Calculated properties

We ran r2SCAN meta-GGA on HfZr2N3 (space group P-3m1) and found that its bare Drude plasma energy is 8.14 eV, its minimum unscreened plasma energy over polarizations is 7.85 eV, its lowest plasmon energy is 3.36 eV, its width of the transparent window on the high-energy side of the plasmon is 0.15 eV, its Q_LSP (−ε′/ε″) at 633 nm is 8.3 and its solar absorptivity of the opaque material is 10 %.
We ran r2SCAN meta-GGA on FrCaH3 (space group #221) and found that its maximum phonon frequency is 1203 cm-1, its highest LO phonon frequency at Γ is 1067 cm-1, its DOS-weighted average phonon frequency ωav is 474 cm-1, its Debye temperature from the first moment of the phonon density of states is 910 K, its maximum phonon gap is 241 cm-1 and its E_ZPE is 88.2 meV per atom.
When P6/mmm ScB2(11-20) on Pmc21 InGaN2(110) [wurtzite (10-10)] is calculated with r2SCAN+rVV10 (remark: this method failed a lab check: work of separation), the work of separation is 3.32 J m⁻².
When Tl2CrU2S6 (space group #12) is calculated with HSE06 hybrid DFT, the calculated direct gap Eg^dir is 0.56 eV.
When NdNiB (space group #129) is calculated with r2SCAN+rVV10, the density is 6.94 g/cm^3, the energy relative to the most stable decomposition products is 47 meV per atom and the density of states at the Fermi level is 0.55 per eV per atom.
We ran r2SCAN meta-GGA on W4Fe3 (space group P6/mmm) and found that its ωp is 3.21 eV, its root-mean-square Fermi velocity is 2.33 ×10⁵ m/s, its resistivity–mean free path product (ρλ) is 13.6 ×10⁻¹⁶ Ω m², its lowest plasma frequency ωp is 3.19 eV, its largest principal value of ωp is 3.22 eV and its resistivity × MFP along the best axis is 12.3 ×10⁻¹⁶ Ω m².
We ran DFT (PBEsol) on Cr2O (space group #164) (using the V2O cell parameters) and found that its density of states within about 0.2 eV of the Fermi energy is 1.198 states/eV per atom, its average Fermi velocity is 2.480 10⁵ m/s, its spin polarization P close to the Fermi level is 18.04 % and its highest spin moment of any atom is 0.791 μ_B.
When CrNiAl2 (space group #123) is calculated with r2SCAN meta-GGA, the single-crystal elastic constant C11 is 261 GPa, the single-crystal elastic constant C12 is 9.7 GPa, the single-crystal elastic constant C13 is 110 GPa, the single-crystal elastic constant C33 is 141 GPa, the single-crystal elastic constant C44 is 141 GPa and the single-crystal elastic constant C66 is 70.8 GPa.
When La2Y (space group P-3m1) is calculated with r2SCAN meta-GGA, the modulus of rigidity is 18.8 GPa, the Young's modulus is 45.5 GPa, the ν is 0.21, the density is 5.50 g/cm^3, the inverse volume compressibility is 26.4 GPa and the elastic anisotropy (universal index) is 1.5.
When 1T-TiS2 (space group P-3m1) is calculated with r2SCAN+rVV10, the ΔHf is -1.57 eV/atom. In the lab, it shows a formation enthalpy of -400.8 kJ/mol (298.15 K).
When half-Heusler FeZrTe is calculated with HSE06 hybrid DFT, the ε∞ is 16.8, the optical refractive index is 4.10, the birefringence Δn is 0.000, the optical reflectivity at photon energies below Eg is 0.370 and the αe is 11.1 Å³ per formula unit.
We ran r2SCAN+rVV10 on I4/mcm W5Si3(110) on I-43d Th3Sb4(110) and found that its shortest film–substrate distance is 2.65 Å and its interface dipole Δ is 0.39 eV.
When K2TaBiO6 (space group Fm-3m) is calculated with SevenNet-l3i5+D3(BJ) (machine-learned potential), the lowest optical phonon frequency at Γ (imaginary shown as negative) is 47.99 cm-1.
We ran HSE06 hybrid DFT on a (11-20)-oriented surface of MnPtGe (space group #187) (d_slab = 6.4 Å) and found that its E_vac − EF is 4.56 eV.
When wolframite-type scandium orthotantalate (+1.5% (010) biaxial strain, out-of-plane dimension fixed) is calculated with HSE12s, the calculated lowest direct bandgap is 6.021 eV, the E(ε) − E(0) is 7.761 meV per atom and the average in-plane normal stress (+ tensile, − compressive) is 6.997 GPa.
We ran r2SCAN meta-GGA on MnRh4Ge2 (space group #166) and found that its largest on-site spin moment (sphere-integrated) is 3.74 μ_B.
When Co3GeSi5 (space group P-3m1) is calculated with r2SCAN, from the optical spectrum, the free-carrier plasma energy is 5.92 eV.
When SnB2O3F2 (space group #157) is calculated with r2SCAN meta-GGA, the maximum Pockels coefficient r_max is 4.90 pm/V, the max. electro-optic FOM (n³r) is 27.7 pm/V and the largest electro-optic n³r normalised to the permittivity along the field is 3.40 pm/V.
When TcAl6 (space group #63) is calculated with r2SCAN meta-GGA, the imaginary dielectric function ε2 (interband only) at 0.5 eV is 35, the imaginary dielectric function ε2 (interband only) at 0.75 eV is 25, the imaginary dielectric function ε2 (interband only) at 1 eV is 21, the imaginary dielectric function ε2 (interband only) at 1.25 eV is 24, the imaginary dielectric function ε2 (interband only) at 1.5 eV is 25 and the imaginary dielectric function ε2 (interband only) at 2 eV is 30.
We ran r2SCAN+U on CaCoSi2O6 pyroxene and found that its AFM–PM transition temperature TN is 16 K, its magnetic transition temperature (MFA) is 28 K, its Curie–Weiss temperature is 13 K, its magnon energy bandwidth is 8.2 meV and its maximum magnon velocity v_max is 0.92 km s⁻¹.
We ran r2SCAN meta-GGA on CaNi5Sn (space group #62) and found that its atomic volume is 14.1 Å³ per atom.
When Pb2In3PaTe6 (space group #12) is calculated with r2SCAN+rVV10, the energy separation ΔE to the next valence band is 0.42 eV.
When electrons in Ba3ZnO4 (space group #167) is calculated with r2SCAN with spin–orbit coupling, the Seebeck coefficient (1e+18 cm⁻³ doping, 300 K) is -556 uV/K, the Seebeck coefficient (1e+19 cm⁻³ doping, 300 K) is -359 uV/K, the Seebeck coefficient (1e+20 cm⁻³ doping, 300 K) is -173 uV/K and the Seebeck coefficient (1e+21 cm⁻³ doping, 300 K) is -42 uV/K.
We ran r2SCAN meta-GGA on α-Ta3Ge and found that its bulk modulus B0 is 211 GPa.